{"formula": "Sr3SnTe4", "sg": "Pm-3m, #221", "xc": "r2SCAN+rVV10", "net magnetization [μB per atom]": 0.00}
{"formula": "ordered Sc2Se0.5S2.5", "sg": "C2/m, #12", "case": "mobile electrons", "xc": "HSE06+SOC", "Seebeck coefficient at room temperature and a carrier concentration of 1e+18 cm⁻³ [μV K⁻¹]": -484, "Seebeck coefficient at room temperature and a carrier concentration of 1e+19 cm⁻³ [μV K⁻¹]": -286, "Seebeck coefficient at room temperature and a carrier concentration of 1e+20 cm⁻³ [μV K⁻¹]": -96}
{"formula": "K2NpF6", "sg": "Immm, #71", "xc": "DFT-r2SCAN", "300 K effective density of valence-band states NV [cm^-3]": 1.5e+21, "ΔE to next VB (same spin) [eV]": 0.04, "E_VBM − E_VBM(opposite spin) [eV]": 2.89}
{"formula": "CaIn2Sb2", "sg": "R-3m, #166", "xc": "r2SCAN+rVV10", "volume-specific absorption cross-section σ_abs/V of a small sphere in H₂O (400–700 nm) [μm²/μm³]": 6.8, "volume-specific absorption cross-section σ_abs/V of a small sphere in H₂O (700–1350 nm) [μm²/μm³]": 1.1}
{"formula": "ScZrPd2Sn2", "sg": "R3m, #160", "xc": "DFT-r2SCAN", "DOS at EF [per eV per atom]": 0.47}
{"formula": "PbFCl-type PrOCl", "sg": "P4/nmm", "case": "holes", "xc": "r2SCAN+SOC", "(S²σ/τ)_max at room temperature [×10¹⁰ W/(m K² s)]": 36, "(S²σ/τ)_max at T = 600 K [×10¹⁰ W/(m K² s)]": 49, "(S²σ/τ)_max at T = 900 K [×10¹⁰ W/(m K² s)]": 54}
{"formula": "NaSrVSiO6", "sg": "F-43m, #216", "xc": "DFT-r2SCAN", "average volume per atom [Å³/atom]": 9.9}
{"formula": "HfCuZnSn", "sg": "Pmmm, #47", "xc": "DFT-r2SCAN", "Re(ε) at 633 nm": 7.4, "imaginary part of the dielectric function at 633 nm": 19}
{"formula": "CuAgAu2", "sg": "P4/mmm, #123", "xc": "DFT-r2SCAN", "maximum phonon energy [meV]": 24}
{"formula": "NaNbO2", "sg": "P63/mmc, #194", "xc": "r2SCAN+SOC", "intrinsic electrical conductivity in the a direction divided by the relaxation time at 900 K [×10¹⁸ per Ω m s]": 0.00032}
{"formula": "C10H16MgO14", "sg": "P2/m, #10", "xc": "r2SCAN+rVV10", "ΔHf [eV atom⁻¹]": -0.97}
{"formula": "LuCoC", "sg": "P42/mmc, #131", "xc": "DFT-r2SCAN", "electric field gradient (EFG) Vzz at lutetium nuclei [×10²¹ V/m²]": -7.11, "Lu quadrupolar asymmetry parameter ηQ": 0.05, "absolute value of the nuclear quadrupole coupling constant of lutetium [MHz]": 600, "highest Lu NQR frequency [MHz]": 129, "electric field gradient (EFG) Vzz at cobalt nuclei [×10²¹ V/m²]": -11.8, "Co quadrupolar asymmetry parameter ηQ": 0.13}
{"formula": "CoPd12Sn3", "sg": "P4/mmm", "xc": "DFT-r2SCAN", "PDOS(EF) of cobalt 3d orbitals per eV per atom of Co": 0.34, "PDOS(EF) of palladium 4d orbitals per eV per atom of Pd": 0.43, "PDOS(EF) of tin 5s orbitals per eV per atom of Sn": 0.083, "PDOS(EF) of tin 5p orbitals per eV per atom of Sn": 0.17}
{"formula": "BaPb7Sn7TeO24", "sg": "R3, #146", "case": "temperature: 300", "xc": "Boltzmann equation in PET-MAD, on a structure that the potential relaxed and DFT didn't", "coherence fraction κC/κL at room temperature (MLIP, BTE) [%]": 23.60, "4ph share of the total scattering rate of heat-carrying phonons at room temperature (phonon BTE with an ML potential) [%]": 5.8, "phonon mean free path at 50% cumulative lattice thermal conductivity at room temperature (BTE, machine-learning potential) [nm]": 28.7, "MLIP lattice thermal conductivity in the a direction at room temperature from the phonon BTE [W/m-K]": 2.24, "lattice thermal conductivity κb at room temperature from BTE calculations with an ML potential [W/m-K]": 2.24, "phonon thermal conductivity along the c axis at room temperature from the BTE with an ML potential [W/m-K]": 0.64}
{"formula": "Cs2CaHgSb2", "sg": "Ibam", "xc": "r2SCAN+rVV10", "convex hull distance ΔE_hull [meV atom⁻¹]": 35, "crystal binding energy relative to isolated atoms [eV atom⁻¹]": 2.41, "calculated density [g/cm³]": 5.33, "formation energy with SOC [eV atom⁻¹]": -0.730}
{"formula": "MgZnSeS", "sg": "R3m", "case": "holes", "xc": "r2SCAN+SOC", "Seebeck coefficient at 900 K and a carrier concentration of 1e+18 cm⁻³ [μV K⁻¹]": 668, "Seebeck coefficient at 900 K and a carrier concentration of 1e+19 cm⁻³ [μV K⁻¹]": 470, "Seebeck coefficient at 900 K and a carrier concentration of 1e+20 cm⁻³ [μV K⁻¹]": 280, "Seebeck coefficient at 900 K and a carrier concentration of 1e+21 cm⁻³ [μV K⁻¹]": 128}